Simulation summary

According to r²SCAN, TbScS3 in Cmcm (remark: 4f moments left out) has a magnetic moment of 0.00 μB/atom.
At the r²SCAN level, KTiCl3 in P63/mmc shows a magnetic moment of 0.00 μB/atom.
According to r2SCAN+rVV10, tetragonal HfNV₂ in P4/nmm, tetragonal has a magnetic moment of 0.00 μB/atom.
At the r²SCAN level, cubic Ba₂O₆PbSn in Fm3̄m, cubic shows a magnetic moment of 0.00 μB/atom.